DFT results

Crystal; Symmetry; Theory; Average electron effective mass [mₑ]
AgS₂; C2/m, monoclinic; r²SCAN+rVV10; 0.32